Computed values

MACE-MPA-0 (machine-learned potential) run on Ge3C (R-3m, no. 166), +0.8% biaxial strain in the (0001) plane finished: lowest zone-center optical phonon frequency (negative if imaginary) = 32.60 cm-1
PET-OMat-S (machine-learned potential) run on Sc2AlN3 (Cmcm) finished: lowest zone-center optical phonon frequency (negative if imaginary) = -57.97 cm-1
GGA-PBEsol run on NaO3 (P2_1, no. 4), +0.5% uniaxial strain along [001] finished: lowest zone-center optical phonon frequency (negative if imaginary) = 74.23 cm-1
r²SCAN run on Sr2LaYAg2Se6 (Cm, no. 8) finished: lowest zone-center optical phonon frequency (negative if imaginary) = 21.16 cm-1
SOGGA run on Rb2CaMgAs2 (P-4m2, no. 115), on the lattice of Rb2CaMgSb2 finished: lowest zone-center optical phonon frequency (negative if imaginary) = 47.04 cm-1
GGA-PBEsol run on Mg4Hg3S6Se (R3m), at 1 GPa finished: lowest zone-center optical phonon frequency (negative if imaginary) = 14.87 cm-1
HSE run on ZrIrCoAl (F-43m) finished: lowest zone-center optical phonon frequency (negative if imaginary) = 165.8 cm-1
GGA-PBEsol run on Pt2Te (P6_3/mmc, no. 194), +1.5% uniaxial strain along [1-100] finished: lowest zone-center optical phonon frequency (negative if imaginary) = 55.92 cm-1
GGA-PBEsol run on Ba4SeTe3 (Pmmm), at 6 GPa finished: lowest zone-center optical phonon frequency (negative if imaginary) = 34.42 cm-1
DFT-LDA run on GeH3Cl (Cmc2_1, no. 36), at 6 GPa finished: lowest zone-center optical phonon frequency (negative if imaginary) = 61.01 cm-1
PET-OMat-S (machine-learned potential) run on BeCd4Se3Te2 (Imm2, no. 44) finished: lowest zone-center optical phonon frequency (negative if imaginary) = 28.52 cm-1
GGA-PBEsol run on VCo2Zn (P4/mmm, no. 123), +3% shear strain between [110] and [001] finished: lowest zone-center optical phonon frequency (negative if imaginary) = 178.2 cm-1
GGA-PBEsol run on Zn2SnGeO6 (R3, no. 146) finished: lowest zone-center optical phonon frequency (negative if imaginary) = 113.3 cm-1, average high-frequency dielectric constant = 4.680, static refractive index n(0) averaged over directions = 2.163
r²SCAN run on Sc6As2PSe3 (C2/m, no. 12), -1.2% uniaxial strain along [100] finished: lowest zone-center optical phonon frequency (negative if imaginary) = 98.25 cm-1
GGA-PBEsol run on Zr2Ti3VO2 (Imm2, no. 44), -2.4% uniaxial strain along [010] finished: lowest zone-center optical phonon frequency (negative if imaginary) = 145.0 cm-1
SG4 run on Sc2InGaO6 (P-3m1) finished: lowest zone-center optical phonon frequency (negative if imaginary) = 67.73 cm-1, average high-frequency dielectric constant = 4.778, static refractive index n(0) averaged over directions = 2.186, ne − no = -0.048
PET-MAD-S 1.6 (machine-learned potential) run on In2TiF6 (C2/m, no. 12) finished: lowest zone-center optical phonon frequency (negative if imaginary) = 20.73 cm-1
r²SCAN run on La6Al2O (Fm-3m, no. 225), +0.75% uniaxial strain along [110] finished: lowest zone-center optical phonon frequency (negative if imaginary) = 15.70 cm-1
GGA-PBEsol run on W2CuRh (Pmm2, no. 25) finished: lowest zone-center optical phonon frequency (negative if imaginary) = 71.65 cm-1, electron-phonon coupling strength λ = 0.524, mean free path le of conduction electrons at room temperature = 4.746 nm
rVV10 run on CuSiO3 (Pmma, no. 51), -1.5% uniaxial strain along [010] (remark: not the ground state) finished: lowest zone-center optical phonon frequency (negative if imaginary) = 49.67 cm-1
GGA-PBEsol run on MgAl2GeN4 (I-42m, no. 121) finished: lowest zone-center optical phonon frequency (negative if imaginary) = 279.5 cm-1, average high-frequency dielectric constant = 4.893, static refractive index n(0) averaged over directions = 2.212, ne − no = 0.050
Stillinger-Weber (force field) run on Cd3Hg3Se2S4 (Cm, no. 8) finished: lowest zone-center optical phonon frequency (negative if imaginary) = 59.07 cm-1
HSE run on Y6AlGaN2 (Fm-3m, no. 225) finished: lowest zone-center optical phonon frequency (negative if imaginary) = 51.30 cm-1
MACE-MPA-0 (machine-learned potential) run on Pb2GeSe2Te (P3m1) finished: lowest zone-center optical phonon frequency (negative if imaginary) = 40.31 cm-1